| formula | space group | case | method | result |
|---|---|---|---|---|
| CaLaBi | I4/mmm | - | r²SCAN+rVV10 | average interband contribution to Im(ε) in the 800–2500 nm range 9.6 |
| Fr5 Ir1 O6 | C2/m | - | DFT-r2SCAN | occupation n_5d per Ir atom 5.9; occupied Ir 5d band center relative to the Fermi level -5.40 eV; occupation n_2p per O atom 5.0; occupied O 2p band center relative to the Fermi level -2.48 eV |
| Bi1 Ce3 O4 | P4/mmm | - | r²SCAN+U | enthalpy of formation -3.30 eV per atom |
| Ag1 Cl8 Li2 Tc1 | C2/m | - | DFT-r2SCAN | CBM effective mass 1.50 m_e |
| Zr4Ga3 | P6/mmm | - | DFT-r2SCAN | average interband contribution to Im(ε) in the 800–2500 nm range 39 |
| Pa(OH)5·H2O | Cm | - | DFT-HSE06 | calculated VBM–CBM gap 5.01 eV |
| Fe1 Ga2 Ti2 | I41/amd | - | DFT-r2SCAN | net magnetization 0.01 μ_B/atom |
| MgZr2In5 | Pbam | - | DFT-r2SCAN | ρλ along the worst axis 20.1 ×10⁻¹⁶ Ω m² |
| In3Al2Sb2As3 | R3m | +2% uniaxial strain along [1-100] | PET-MAD-S 1.6 (machine-learned potential) | frequency of the lowest Γ-point optical mode (negative values denote imaginary frequencies) 30.11 cm-1 |
| Cs1 F12 K2 Mo3 | R-3m | - | r²SCAN+U | spin splitting between the valence band edges 0.23 eV; fully spin-polarised energy range at the bottom of the conduction band 0.12 eV |
| Sc5 Y2 Zr1 | Pbam | - | DFT-r2SCAN | Y 4d partial density of states at the Fermi level per eV per Y atom 1.15; Sc 3d partial density of states at the Fermi level per eV per Sc atom 1.08; Zr 4d partial density of states at the Fermi level per eV per Zr atom 0.99 |
| Cs2 Li2 O4 Ti1 | P-1 | - | r²SCAN shifted to the HSE06 gap | absorption threshold for vertical transitions at α = 1 μm⁻¹ 5.92 eV; calculated optical absorption onset relative to Eg 0.34 eV; absorption threshold for vertical transitions at α = 10 μm⁻¹ 6.29 eV; α_dir(589 nm) 0.00 per μm; maximum theoretical PV efficiency for a 0.5-micrometer-thick absorber (direct absorption only) 0.0 % |
| Zr3TiO | Pm-3m | (110) surface, ending in half a plane of Zr over ZrTiO | DFT-r2SCAN | change in distance of the outermost Zr atoms from the slab midplane on relaxation -0.53 Å |
| Nb2VGe6 | C222 | - | DFT-r2SCAN | size of the V NMR quadrupolar coupling CQ 0.980 MHz; max. NQR freq. (V) 0.210 MHz |
| I1 Te1 V1 | P21/m | 2D sheet, 1 layer | PET-OMat-S+D3(BJ) (machine-learned potential) | cleavage energy Ecl 0.41 J/m² |
| Fe2VAl | Fm-3m | - | DFT-r2SCAN | hull distance 0.0 meV atom⁻¹; cohesion energy 4.66 eV per atom; mass density 6.96 g cm⁻³ |